Calculated properties

With r²SCAN, we obtain for manganese tetraphosphide in Cc, no. 9 a large-polaron binding energy for holes of 14 meV and an electron Fröhlich polaron binding energy of 17 meV.
Calculations on chalcopyrite silver indium diselenide in I-42d, no. 122 with r²SCAN yield a large-polaron binding energy for holes of 10 meV and an electron Fröhlich polaron binding energy of 4 meV.
Calculations on strontium hafnium oxide in Pnma, no. 62 with r²SCAN yield a large-polaron binding energy for holes of 589 meV and an electron Fröhlich polaron binding energy of 181 meV.
Calculations on Te2SO7 in Pmn21, no. 31 with r²SCAN yield a large-polaron binding energy for holes of 265 meV and an electron Fröhlich polaron binding energy of 221 meV.